Within r2SCAN, YbGa2 (P63/mmc) is found to have an absorption cross section per unit volume of a small sphere in water from 400 to 700 nm of 9.7 μm²/μm³ and an absorption cross section per unit volume of a small sphere in water from 700 to 1350 nm of 4.2 μm²/μm³.
Within r²SCAN+rVV10, YBi2 (Pnma, No. 62) is found to have an absorption cross section per unit volume of a small sphere in water from 400 to 700 nm of 12 μm²/μm³ and an absorption cross section per unit volume of a small sphere in water from 700 to 1350 nm of 4.3 μm²/μm³.
Within r2SCAN, YPt2Si2 (I4/mmm) is found to have an absorption cross section per unit volume of a small sphere in water from 400 to 700 nm of 22 μm²/μm³ and an absorption cross section per unit volume of a small sphere in water from 700 to 1350 nm of 5.8 μm²/μm³.
Within r2SCAN, Sc2Pd3Si5 (Ibam, No. 72) is found to have an absorption cross section per unit volume of a small sphere in water from 400 to 700 nm of 14 μm²/μm³ and an absorption cross section per unit volume of a small sphere in water from 700 to 1350 nm of 5.1 μm²/μm³.
Within r2SCAN, Tb2AuAl6Si4 (R-3m) is found to have an absorption cross section per unit volume of a small sphere in water from 400 to 700 nm of 12 μm²/μm³ and an absorption cross section per unit volume of a small sphere in water from 700 to 1350 nm of 6.2 μm²/μm³.
PaCo2Ir (P4/mmm) was studied in r2SCAN, where its absorption cross section per unit volume of a small sphere in water from 400 to 700 nm equals 7.1 μm²/μm³ and its absorption cross section per unit volume of a small sphere in water from 700 to 1350 nm equals 4.5 μm²/μm³.
Within r2SCAN, Fe2AlGe (P4/mmm) is found to have an absorption cross section per unit volume of a small sphere in water from 400 to 700 nm of 15 μm²/μm³ and an absorption cross section per unit volume of a small sphere in water from 700 to 1350 nm of 6.2 μm²/μm³.
Sc5Pt4Sn (P4/mmm, No. 123) was studied in r2SCAN, where its absorption cross section per unit volume of a small sphere in water from 400 to 700 nm equals 26 μm²/μm³ and its absorption cross section per unit volume of a small sphere in water from 700 to 1350 nm equals 5.7 μm²/μm³.
Within r2SCAN, Ti6WAl5 (Cmmm, No. 65) is found to have an absorption cross section per unit volume of a small sphere in water from 400 to 700 nm of 13 μm²/μm³ and an absorption cross section per unit volume of a small sphere in water from 700 to 1350 nm of 4.2 μm²/μm³.
Within r2SCAN, Y4RuRh (I41/amd) is found to have an absorption cross section per unit volume of a small sphere in water from 400 to 700 nm of 18 μm²/μm³ and an absorption cross section per unit volume of a small sphere in water from 700 to 1350 nm of 5.8 μm²/μm³.
Within r2SCAN, CaCu4Ga (P-6m2, No. 187) is found to have an absorption cross section per unit volume of a small sphere in water from 400 to 700 nm of 30 μm²/μm³ and an absorption cross section per unit volume of a small sphere in water from 700 to 1350 nm of 2.7 μm²/μm³.
Ag5AuTe4 (C2/m, No. 12) was studied in r²SCAN+rVV10, where its absorption cross section per unit volume of a small sphere in water from 400 to 700 nm equals 13 μm²/μm³ and its absorption cross section per unit volume of a small sphere in water from 700 to 1350 nm equals 6.9 μm²/μm³.
Within r2SCAN, Pd4CuAl (Cmmm) is found to have an absorption cross section per unit volume of a small sphere in water from 400 to 700 nm of 21 μm²/μm³ and an absorption cross section per unit volume of a small sphere in water from 700 to 1350 nm of 4.8 μm²/μm³.
Within r2SCAN, Sc2GaGe (Amm2, No. 38) is found to have an absorption cross section per unit volume of a small sphere in water from 400 to 700 nm of 14 μm²/μm³ and an absorption cross section per unit volume of a small sphere in water from 700 to 1350 nm of 8.1 μm²/μm³.
Within r2SCAN, SrPd3Ga2 (P6/mmm) is found to have an absorption cross section per unit volume of a small sphere in water from 400 to 700 nm of 24 μm²/μm³ and an absorption cross section per unit volume of a small sphere in water from 700 to 1350 nm of 4.7 μm²/μm³.
ZrRh7 (Fm-3m) was studied in r2SCAN, where its absorption cross section per unit volume of a small sphere in water from 400 to 700 nm equals 11 μm²/μm³ and its absorption cross section per unit volume of a small sphere in water from 700 to 1350 nm equals 1.9 μm²/μm³.
Within r2SCAN, Nb2Ga5 (P4/mbm, No. 127) is found to have an absorption cross section per unit volume of a small sphere in water from 400 to 700 nm of 12 μm²/μm³ and an absorption cross section per unit volume of a small sphere in water from 700 to 1350 nm of 3.9 μm²/μm³.
Within r2SCAN, Ti4PN2 (Cmcm, No. 63) is found to have an absorption cross section per unit volume of a small sphere in water from 400 to 700 nm of 18 μm²/μm³ and an absorption cross section per unit volume of a small sphere in water from 700 to 1350 nm of 4.4 μm²/μm³.
EuCu4P3 (P4/mmm) was studied in r2SCAN, where its absorption cross section per unit volume of a small sphere in water from 400 to 700 nm equals 10 μm²/μm³ and its absorption cross section per unit volume of a small sphere in water from 700 to 1350 nm equals 11 μm²/μm³.
Within r2SCAN, Mg3In4Sn (C2/m, No. 12) is found to have an absorption cross section per unit volume of a small sphere in water from 400 to 700 nm of 9.8 μm²/μm³ and an absorption cross section per unit volume of a small sphere in water from 700 to 1350 nm of 1.6 μm²/μm³.
Within r2SCAN, Ru2HfGe (Fm-3m, No. 225) is found to have an absorption cross section per unit volume of a small sphere in water from 400 to 700 nm of 6.5 μm²/μm³ and an absorption cross section per unit volume of a small sphere in water from 700 to 1350 nm of 1.4 μm²/μm³.
Within r²SCAN+rVV10, Y8Ge3AsTe4 (R-3m) is found to have an absorption cross section per unit volume of a small sphere in water from 400 to 700 nm of 13 μm²/μm³ and an absorption cross section per unit volume of a small sphere in water from 700 to 1350 nm of 4.0 μm²/μm³.
Within r2SCAN, Hf10NiSnSb4 (I422, No. 97) is found to have an absorption cross section per unit volume of a small sphere in water from 400 to 700 nm of 17 μm²/μm³ and an absorption cross section per unit volume of a small sphere in water from 700 to 1350 nm of 5.4 μm²/μm³.
CaIr2Al2 (P4/nmm) was studied in r2SCAN, where its absorption cross section per unit volume of a small sphere in water from 400 to 700 nm equals 15 μm²/μm³ and its absorption cross section per unit volume of a small sphere in water from 700 to 1350 nm equals 5.7 μm²/μm³.